At the r²SCAN level, LiPtGa2 (#225) shows a conventional cell volume (16 atoms) of 227.4 Å³ and a volume per atom of 14.21 Å³.
According to r²SCAN, Mo2Au (#69) has a conventional cell volume (12 atoms) of 194.1 Å³.
According to r2SCAN+rVV10, Eu2OI2 (#72) has a conventional cell volume of 593.6 Å³ and a number of formula units Z of 4.
At the r2SCAN-L level, ordered W0.5Mo0.5O2 (#65) shows a conventional cell volume (12 atoms) of 133.6 Å³.
At the PBEsol+D3(BJ) level, tetragonal KSbF6 (#132) shows a conventional cell volume (16 atoms) of 260.8 Å³.
At the revTPSS level, CsCuS6 (#2) (remark: it relaxed far from the starting structure) shows a conventional cell volume of 969.0 Å³, a number of formula units Z of 4 and a volume per atom of 30.28 Å³.
According to r2SCAN+U, SrY2Cu2O6 (I4/mmm) has a conventional cell volume of 273.2 Å³ and a number of formula units Z of 2.
At the PBE+D3 level, Ga6P5As (#156) shows a conventional cell volume (Z = 1) of 252.9 Å³.
At the BEEF-vdW level, IrAg2CuAl4 (#156) shows a conventional cell volume (8 atoms) of 130.7 Å³.
At the HSE level, Fe4Co4Si3Ge (#6) shows a conventional cell volume of 141.3 Å³ and a number of formula units Z of 1.
At the GGA-PBEsol level, Y2Ir2Ga (#71) shows a conventional cell volume of 196.4 Å³ and a number of formula units Z of 2.
At the GGA-PBE level, BaTiTe3 (#194) shows a conventional cell volume of 325.3 Å³ and a number of formula units Z of 2.
According to PET-OMat-S (machine-learned potential), TiNiSi (#189) has a conventional cell volume (Z = 3) of 118.6 Å³.
At the GGA-PBE level, TbNiGe3 (#65) shows a conventional cell volume of 366.0 Å³, a number of atoms in the cell of 20 and a volume per atom of 18.30 Å³.
At the r²SCAN level, Y2NiReO6 (#14) shows a conventional cell volume (20 atoms) of 230.0 Å³ and a volume per atom of 11.50 Å³.
According to r2SCAN+rVV10, Y2BiSe (R-3m) has a conventional cell volume (hexagonal axes, 12 atoms) of 327.0 Å³.